Calculated properties

Within MACE-MPA-0 (machine-learned potential), perovskite MgGeO3 in Pnma is found to have a conventional cell volume (Z = 4) of 190.4 Å³.
Within PET-OMAD-S (machine-learned potential), C15 CaNi2 in Fd-3m is found to have a conventional cell volume (Z = 8) of 352.7 Å³.
Within PBEsol, ZnS in P3m1 is found to have a conventional cell volume of 305.9 Å³ and a number of atoms in the cell of 16.
TiO2 in C222_1 was studied in PET-MAD-S 1.6+D3(BJ) (machine-learned potential), where its conventional cell volume (24 atoms) equals 577.0 Å³.